melt-quenched amorphous (In2O3)0.653(ZnO)0.182(ZrO2)0.165 by r2SCAN+rVV10 (remark: a learned potential made the glass; this method failed its lab check; its conductivities tend to be low) => Allen-Feldman thermal conductivity (600 K) 0.921 W/(m K)
amorphous Si68P20K12 oxide by r2SCAN+rVV10 (remark: a learned potential made the glass; this method failed its lab check; its conductivities tend to be low) => Allen-Feldman thermal conductivity (600 K) 0.867 W/(m K)